DFT results

## FeNa2O6P (P2_1/m)
r2SCAN+U results
M_tot: 0.00 μB per formula unit

## Bi4O7 (P-1)
HSEsol results
M_tot: 0.00 μB per formula unit

## NbO4V (P-4m2)
HSE results
remark: another spin order may be lower
M_tot: 2.00 μB per formula unit

## LaRhIn5 (P4/mmm)
r²SCAN results
M_tot: 0.00 μB per formula unit

## CaLa2O6Rh (P2_1/c)
r²SCAN results
M_tot: 1.0 μB per formula unit

## CoPtCu (I4mm)
HSE results
remark: another spin order may be lower
M_tot: 2.43 μB per formula unit

## GeOSr3 (Pnma)
r2SCAN+rVV10 results
M_tot: 0.00 μB per formula unit

## Cl6Cs2Mo (I4/mmm)
r²SCAN results
M_tot: 0.00 μB per formula unit

## AgAu2NpSe6 (C2/m)
r2SCAN+rVV10 results
remark: the magnetic order is undecided
M_tot: 0.00 μB per formula unit

## VCd3 (Pm-3m)
MS0 results
remark: doubtful: the cell isn't fully relaxed; another spin order may be lower
M_tot: 2.95 μB per formula unit

## Eu3I8Pb (P3m1)
r2SCAN+rVV10 results
M_tot: 21.0 μB per formula unit

## CrF4Na2 (P2_1/c)
r2SCAN+U results
M_tot: 4.00 μB per formula unit

## KNaNiO3 (Cmcm)
r2SCAN+U results
M_tot: 0.00 μB per formula unit

## Ti2Nb2N3 (Pmma)
r²SCAN results
M_tot: 0.00 μB per formula unit

## Cl6CuKPu (P-1)
r2SCAN+U+rVV10 results
M_tot: 4.00 μB per formula unit

## Li4Na3O6V (R3)
r²SCAN results
M_tot: 0.00 μB per formula unit

## Y3InN (Pm-3m)
r²SCAN results
M_tot: 0.00 μB per formula unit

## Cl8CsNiPb2 (P-1)
r2SCAN+U+rVV10 results
M_tot: 1.05 μB per formula unit

## BiFeO3 (R3c)
PBEsol+SOC results
remark: not the ground state
M_tot: 3.17 μB per formula unit

## BaIrO6Pt (P312)
optB88-vdW results
remark: other calculations of this phase find no net moment
M_tot: 2.31 μB per formula unit

## HfO48Sn15Sr16 (I4/m)
HSE results
M_tot: 0.00 μB per formula unit

## LiPt2 (R-3m)
rev-vdW-DF2 results
M_tot: 0.00 μB per formula unit

## SrTi3Au5 (Pmma)
r²SCAN results
M_tot: 0.00 μB per formula unit

## Bi6SeO12 (R-3)
r²SCAN results
M_tot: 0.00 μB per formula unit